Calculated properties

compound	space group	functional	energy above hull [meV/atom]	cohesive energy [eV/atom]	states at Fermi level [per eV per atom]	unenhanced Sommerfeld coefficient [mJ/(mol K²)]	density [g/cm³]
orthorhombic Sc₁₁Ni₄Zn₉	Cmmm	DFT (r2SCAN)	5	3.61	0.60	34.1	5.27
tetragonal Ti₃Ni₂Ru	P4/mmm	DFT (r2SCAN)	58	5.43	0.84	11.82	7.29